Simulation summary

Ti3Fe4Ge4 (Immm) by DFT (r2SCAN) → electrons per atom (filled shells, Ge 4p) 3.3, band centre from the Fermi level (filled shells, Ge 4p) -3.67 eV